Within PET-OMAD-S (machine-learned potential), monoclinic Sn2Ge3 (C2/m, No. 12) is found to have a volume of the conventional unit cell of 544.9 Å³, a number of atoms in the cell of 20 and a volume per atom of 27.25 Å³.

Sc4GaTe3 (P2/c) was studied in r²SCAN+rVV10, where its cell volume (16 atoms) equals 389.8 Å³.

In4AlP3Sb2 (Imm2) was studied in HSE, where its unit cell volume equals 560.0 Å³ and its number of formula units Z equals 2.

rhombohedral In2GaP3 (R3, No. 146) was studied in GGA-PBEsol, where its conventional cell volume (hexagonal axes, Z = 6) equals 846.8 Å³ and its volume per atom equals 23.52 Å³.

triclinic BaAg4S3 (P1, No. 1) was studied in r²SCAN+rVV10, where its unit cell volume equals 354.6 Å³, its number of formula units Z equals 2 and its volume per atom equals 22.16 Å³.

Ru2PtCu2Al3 (Cmm2) was studied in HSE, where its volume of the conventional unit cell (16 atoms) equals 216.4 Å³.

rhombohedral Eu(PF6)F (R3, No. 146) was studied in r²SCAN+rVV10, where its unit cell volume (hexagonal axes) equals 327.8 Å³, its number of atoms in the cell equals 27 and its volume per atom equals 12.14 Å³.

Within r²SCAN, Pt4CdGa4Si3 (R3m) is found to have a conventional cell volume (hexagonal axes) of 631.4 Å³, a number of atoms in the cell of 36 and a volume per atom of 17.54 Å³.

Pd5P (Cmme) was studied in r²SCAN, where its cell volume equals 355.9 Å³, its number of formula units Z equals 4 and its volume per atom equals 14.83 Å³.

Within r²SCAN, monoclinic AlIn3P2Sb2 (Cm, No. 8) is found to have a conventional cell volume of 456.0 Å³, a number of atoms in the cell of 16 and a volume per atom of 28.50 Å³.

tetragonal cadmium monoxide (P4_2/mnm, No. 136) was studied in PBE+D4, where its volume of the unit cell equals 139.1 Å³ and its number of atoms in the cell equals 8.

cubic sodium tetrathioarsenate (I-43m, No. 217) was studied in r²SCAN, where its conventional cell volume equals 349.6 Å³ and its number of formula units Z equals 2.

Within r²SCAN, monoclinic Mg4In4Ga (Cm, No. 8) is found to have a unit cell volume (Z = 2) of 405.9 Å³ and a volume per atom of 22.55 Å³.

hexagonal In2CO (P-6m2, No. 187) was studied in SevenNet-l3i5 (machine-learned potential), where its volume of the unit cell (4 atoms) equals 63.01 Å³.

rhombohedral MgPtO3 (R-3, No. 148) was studied in r²SCAN, where its cell volume V (hexagonal axes) equals 322.8 Å³ and its number of atoms in the cell equals 30.

Within GGA-PBEsol, TiNb2Mn3 (P4/mmm) is found to have a unit-cell volume of 80.97 Å³ and a number of formula units Z of 1.